According to G0W0@r²SCAN, triclinic Ge₂O₅Sr (P1̄) (start: r²SCAN, carriers: electrons) has an electron mass by G0W0, in the lightest direction of 0.32 mₑ, an electron mass by G0W0, in the heaviest direction of 0.37 mₑ, an assured density-of-states mass of the electrons by G0W0 of 0.34 mₑ, a complexity factor of the electrons by G0W0 of 1 and an assured complexity factor of the electrons by G0W0 of 1.